First-principles data

barium molybdenum oxide Ba3Mo2O9 in No. 167 | r2SCAN+rVV10 | largest acousto-optic figure of merit for longitudinal sound 4.84 10⁻¹⁵ s³/kg | largest Brillouin figure n⁷p²/ρv 169.7 10⁻⁹ m² s/kg | change of the mean refractive index with pressure 8.51 10⁻³ per GPa | largest stress-optic coefficient 12.8 per TPa